DFT results

r2SCAN+rVV10 run on AuRb8I4Cl3 in #166 finished: unit-cell volume (hexagonal axes) = 2020 Å³, number of atoms in the cell = 48
DFT-r2SCAN run on GaFe2La in #194 finished: unit-cell volume (Z = 2) = 158.8 Å³
r2SCAN+rVV10 run on TaScMg2O6 in #146 finished: unit-cell volume (hexagonal axes) = 326.7 Å³, number of formula units Z = 3, volume per atom = 10.89 Å³
PET-OMAD-S (machine-learned potential) run on ordered AlP0.75As0.25 in #8 finished: unit-cell volume = 336.5 Å³, number of atoms in the cell = 16, volume per atom = 21.03 Å³
DFT-PBEsol run on NbP in #109 finished: unit-cell volume (8 atoms) = 124.4 Å³
DFT-PBEsol run on LaSbIn2O6 in P-3m1 finished: unit-cell volume (Z = 1) = 150.2 Å³, volume per atom = 15.02 Å³
DFT-r2SCAN run on RbCsH2Br4 in #97 finished: unit-cell volume = 528.8 Å³, number of formula units Z = 2
DFT-r2SCAN run on ordered Mg0.6Cd0.2Zn0.2S0.6Se0.4 in #8 finished: unit-cell volume = 477.1 Å³, number of atoms in the cell = 20
DFT (LDA) run on TiMoSSe3 in P3m1 finished: unit-cell volume (Z = 1) = 116.1 Å³
DFT-r2SCAN run on AlPtRhSc in #216 finished: unit-cell volume = 246.1 Å³, number of formula units Z = 4
PET-OMat-S (machine-learned potential) run on Y2Ni4In3 in P-3m1 finished: unit-cell volume (9 atoms) = 163.3 Å³
DFT-HSE06 run on VMg3O4 in #10 finished: unit-cell volume = 302.1 Å³, number of formula units Z = 4
DFT-r2SCAN run on Pd2Ti3 in #123 finished: unit-cell volume (10 atoms) = 158.0 Å³
DFT-PBEsol run on Cr6ZrGe6 in #191 finished: unit-cell volume (Z = 1) = 176.7 Å³
MACE-MPA-0 (machine-learned potential) run on SnSiC2 in #115 finished: unit-cell volume = 53.16 Å³, number of formula units Z = 1
MACE-MPA-0 (machine-learned potential) run on luzonite-type GaIn3As4 in #215 finished: unit-cell volume = 225.8 Å³, number of formula units Z = 1, volume per atom = 28.23 Å³
DFT-r2SCAN run on GaPt4Pr in #187 finished: unit-cell volume (6 atoms) = 110.8 Å³, volume per atom = 18.46 Å³
DFT-PBEsol run on AgYNa2IBr5 in #1 finished: unit-cell volume (10 atoms) = 319.6 Å³
DFT-PBEsol run on TaV3Si3Ge in Pmm2 finished: unit-cell volume (8 atoms) = 110.1 Å³
DFT-HSE06 run on MnIrCoSi in Imm2 finished: unit-cell volume (Z = 2) = 100.2 Å³
DFT-PBEsol run on ZrScP2 in #166 finished: unit-cell volume (hexagonal axes) = 215.7 Å³, number of formula units Z = 3
MACE-MPA-0 (machine-learned potential) run on Sn2RuZr4Hf2 in #38 (remark: doubtful: it relaxed to a cell whose proportions differ from the given one's by over 8%) finished: unit-cell volume = 385.7 Å³, number of formula units Z = 2, volume per atom = 21.43 Å³
DFT-PBEsol run on Ga3Zn3SbAs2S3 in #8 finished: unit-cell volume = 527.5 Å³, number of atoms in the cell = 24, volume per atom = 21.98 Å³
DFT (LDA) run on HfGe in #225 finished: unit-cell volume = 151.2 Å³, number of atoms in the cell = 8, volume per atom = 18.90 Å³
rVV10 run on LaTe3 in #63 finished: unit-cell volume (16 atoms) = 540.5 Å³
r2SCAN+U run on CaCrP2O7 in P-1 finished: unit-cell volume (22 atoms) = 266.0 Å³
DFT-PBEsol run on CdMgS2 in P3m1 finished: unit-cell volume = 189.6 Å³, number of formula units Z = 2
DFT-PBEsol run on BP in #194 finished: unit-cell volume (4 atoms) = 40.44 Å³
DFT (LDA) run on 33R-SiC finished: unit-cell volume (hexagonal axes, 66 atoms) = 674.2 Å³
DFT-HSE06 run on Ni2Mo3Nb3 in #99 finished: unit-cell volume = 121.1 Å³, number of atoms in the cell = 8
DFT-PBEsol run on CrRh2 in P63/mmc finished: unit-cell volume (6 atoms) = 76.93 Å³
DFT-HSE06 run on BiYNa2O4 in #10 finished: unit-cell volume (Z = 1) = 115.5 Å³